Calculated properties

## cristobalite-type BPO4 (I-4), H interstitial, under the most favorable growth conditions for the defect
r2SCAN with HSE06 band edges results
E_form (EF at midgap): 2.41 eV

## V2WO8 (Cm), O vacancy, lattice site 2a (0.0 0 0.62), growth environment most favourable for its incorporation
r2SCAN with HSE06 band edges results
remark: further charges may be stable
E_form (EF at midgap): -1.94 eV

## Cd4SeS3 (Pmn2_1), substitutional F impurity at the Se site, under the most favorable growth conditions for the defect
r2SCAN+rVV10 with HSE06 band edges results
E_form (EF at midgap): 0.57 eV

## Bi2Si3O9 (P63/m), Bi vacancy, in the growth that favours it most
r2SCAN with HSE06 band edges results
remark: further charges may be stable
E_form (EF at midgap): 3.44 eV

## BaSrAg2Te2F2 (P4mm), H interstitial, under the most favorable growth conditions for the defect
r2SCAN with HSE06 band edges results
E_form (EF at midgap): 2.33 eV

## CuGeAsS (R3m), S vacancy, in the growth that favours it most
r2SCAN with HSE06 band edges results
remark: further charges may be stable
E_form (EF at midgap): 0.74 eV

## In6S7 (P21/m), As on S's site, site 2e at 0.24 0.25 0.23, in the growth that favours it most
r2SCAN with HSE06 band edges results
E_form (EF at midgap): 0.51 eV

## beta-Ca3N2, substitutional Y impurity at the Ca site, under the most favorable growth conditions for the defect
r2SCAN with HSE06 band edges results
remark: further charges may be stable
E_form (EF at midgap): -0.07 eV

## Y2ZnO4 (C2/m), native Zn interstitial, under the most favorable growth conditions for the defect
r2SCAN with HSE06 band edges results
remark: further charges may be stable
E_form (EF at midgap): 0.90 eV

## BiInTe2 (R3m), substitutional N impurity at the Te site, lattice site 3a (0 0 0.41), growth environment most favourable for its incorporation
r2SCAN+rVV10 with HSE06 band edges results
remark: The perfect crystal gains by a distortion that a defect or a carrier set off in another calculation, so it is probably unstable at 0 K, and these numbers are for the undistorted form
E_form (EF at midgap): 2.00 eV

## Ti2Ni2GaSb (I-42d), Se on Sb's site, in the growth that favours it most
r2SCAN with HSE06 band edges results
remark: further charges may be stable
E_form (EF at midgap): 0.70 eV

## BaPr2Sc2O7 (P42/mnm), interstitial H, in the growth that favours it most
r2SCAN with HSE06 band edges results
remark: further charges may be stable
E_form (EF at midgap): 0.73 eV

## Sr6SeS5 (C2/m), substitutional F impurity at the Se site, under the most favorable growth conditions for the defect
r2SCAN+rVV10 with HSE06 band edges results
E_form (EF at midgap): -0.36 eV

## Ga8As7P (F-43m), Mg on Ga's site, site 16e at 0.62 0.62 0.62, in the growth that favours it most
r2SCAN with HSE06 band edges results
E_form (EF at midgap): 0.25 eV

## BaCa2MgSi2O8 (P-3), La on Ca's site, in the growth that favours it most
r2SCAN with HSE06 band edges results
remark: further charges may be stable
E_form (EF at midgap): -0.38 eV

## NaTa3O8 (Ibam), substitutional N impurity at the O site, 16k site at (0.19, 0.36, 0.3), growth conditions most favorable to the defect
r2SCAN with HSE06 band edges results
remark: further charges may be stable
E_form (EF at midgap): 2.21 eV

## InAsS3 (Pnma), antisite S on the In sublattice, under the most favorable growth conditions for the defect
r2SCAN+rVV10 with HSE06 band edges results
remark: further charges may be stable
E_form (EF at midgap): 0.77 eV

## Ag2BeSiS4 (I-4), Al on Be's site, in the growth that favours it most
r2SCAN with HSE06 band edges results
E_form (EF at midgap): 0.81 eV

## Ba2LaAg5S6 (C2/m), S vacancy, Wyckoff position 4i (0.41, 0, 0.26), at the chemical potential limit that most favours the defect
r2SCAN with HSE06 band edges results
remark: further charges may be stable; From another starting structure this defect rearranged the whole cell, so a lower form exists, its energies are upper limits, and its levels may be wrong
E_form (EF at midgap): 2.06 eV

## Cu2BeSiSe4 (I-42m), interstitial H, in the growth that favours it most
r2SCAN with HSE06 band edges results
E_form (EF at midgap): 1.62 eV

## layered LiNbO2, substitutional F impurity at the O site, under the most favorable growth conditions for the defect
r2SCAN with HSE06 band edges results
remark: further charges may be stable
E_form (EF at midgap): 2.19 eV

## half-Heusler ScAuSn (F-43m), interstitial Sn, in the growth that favours it most
r2SCAN with HSE06 band edges results
remark: further charges may be stable
E_form (EF at midgap): 3.52 eV

## Zn5TeSe4 (I-4m2), substitutional Pr impurity at the Zn site, Wyckoff position 4e (0, 0, 0.4), at the chemical potential limit most favorable to the defect
r2SCAN with HSE06 band edges results
E_form (EF at midgap): 1.44 eV

## CuHg2InS4 (Pmn2_1), substitutional Mg impurity at the Cu site, under the most favorable growth conditions for the defect
r2SCAN with HSE06 band edges results
E_form (EF at midgap): -0.15 eV

## Al2O3 (Pbcn), O vacancy, growth environment most conducive to this defect, lattice site 4c (0, 0.95, 0.25)
r2SCAN with HSE06 band edges results
remark: further charges may be stable
E_form (EF at midgap): 0.81 eV

## Hf3Ni4Bi4 (I-42m), H interstitial, under the most favorable growth conditions for the defect
r2SCAN with HSE06 band edges results
E_form (EF at midgap): 1.12 eV

## TbErAg2Se4 (Cmm2), substitutional Mg impurity at the Er site, under the most favorable growth conditions for the defect
r2SCAN with HSE06 band edges results
E_form (EF at midgap): -0.16 eV

## BaMgF4 (Cmc2_1), H interstitial, under the most favorable growth conditions for the defect
r2SCAN with HSE06 band edges results
E_form (EF at midgap): 0.99 eV

## YSc5N6 (C2/m), N vacancy, site 4i at 0.26 0 0.74, in the growth that favours it most
r2SCAN with HSE06 band edges results
remark: further charges may be stable; Its formation energy is below zero at every Fermi level, so either the crystal takes up this defect in bulk, or a competing phase that would limit it isn't listed
E_form (EF at midgap): -1.49 eV

## Ti2O(PO4)2 (P-1), interstitial Li, in the growth that favours it most
r2SCAN with HSE06 band edges results
remark: further charges may be stable
E_form (EF at midgap): -0.29 eV

## SrBe2N2 (I4/mcm), native N interstitial, under the most favorable growth conditions for the defect
r2SCAN with HSE06 band edges results
E_form (EF at midgap): 3.28 eV

## sinoite (Si2ON2), native Si interstitial, under the most favorable growth conditions for the defect
r2SCAN with HSE06 band edges results
E_form (EF at midgap): 5.45 eV